EuCuGa3 (I4mm), (100) surface, 8.4 Å film by HISS (remark: not the ground state) → magnetic moment 1.47 μB per atom
TiMnOs2 (Fm-3m) by r2SCAN meta-GGA (remark: the magnetic order is undecided) → magnetic moment 0.80 μB per atom
Sr3Al2SbO9 (P-3m1, No. 164) by r2SCAN meta-GGA → magnetic moment 0.00 μB per atom
NiCl2·4H2O (P2_1/c, No. 14) by r2SCAN+U+rVV10 → magnetic moment 0.00 μB per atom